DFT results

TiCrO2Br2 (Pmm2) by DFT-LDA (remark: another spin order may be lower) -> total spin moment per formula unit 3.99 μB
CsIr5S8 (C2/m) by r2SCAN meta-GGA -> total spin moment per formula unit 0.00 μB
Li2AlVO4 (P-1) by r2SCAN+U -> total spin moment per formula unit 0.00 μB
AuCo4Al5 (Cm) by SCAN (remark: another spin order may be lower) -> total spin moment per formula unit 3.78 μB